formula & space group & method & unit cell volume [Å³] & number of formula units Z \\
\hline
tetragonal ZnBeSi2P4 & I-4 & r²SCAN+rVV10 & 282.7 & 2 \\